Computed values

Task: estimate the r2SCAN with HSE06 band edges result for a nitrogen-on-oxygen substitution in calcite-type InBO₃ (R3̄c, #167).
Answer: acceptor ionization energy (0/-) 2.85 eV and (0/-) defect level below the bottom of the conduction band 1.85 eV